We ran optB86b-vdW on LiGeI3 (R-3, No. 148) and found that its unit cell volume (hexagonal axes, Z = 6) is 977.7 Å³ and its volume per atom is 32.59 Å³. When Sb3Te2S2 (C2/m, No. 12) is calculated with r2SCAN+rVV10, the unit cell volume is 411.9 Å³, the number of atoms in the cell is 14 and the volume per atom is 29.42 Å³. When Bi2SbGaTe6 (Cm, No. 8) is calculated with rev-vdW-DF2, the unit cell volume is 651.1 Å³ and the number of atoms in the cell is 20. We ran PET-OMat-S (machine-learned potential) on CoPd (P-6m2, No. 187) and found that its unit cell volume (Z = 1) is 26.74 Å³.